{"compound": "Fr6H2Br3Cl", "space_group": "Cm", "method": "DFT-r2SCAN", "mean distance from Cl to its 6 nearest neighbours [Å]": 3.590, "mean distance from Br to its 6 nearest neighbours [Å]": 3.688}